Computed values

Sr₂Mg₂SiGa (space group P2₁/m) by PBEsol -> unit cell volume (12 atoms) 312.9 Å³
PdPtSn₂S₆ (palladium platinum tin sulfide) (space group Cm) by r2SCAN+rVV10 -> unit cell volume (Z = 2) 468.1 Å³
nickel disulphide (space group P-3m1) by rVV10 -> unit cell volume (3 atoms) 48.54 Å³
Co₂NiGa intermetallic (space group P4/mmm) by HSE06 -> unit cell volume (Z = 1) 48.30 Å³